DFT-r2SCAN run on rhombohedral Tl₃Sc₃HfS₈ [No. 166] finished: E above hull = 0.0 meV atom⁻¹, cohesive energy Ec = 4.87 eV/atom, D_calc = 5.35 g/cm³, energy of formation including the spin-orbit interaction = -1.619 eV/atom
DFT-r2SCAN run on SrCu3Zn [Imma] finished: electronic density of states at the Fermi level N(EF) = 0.45 per eV per atom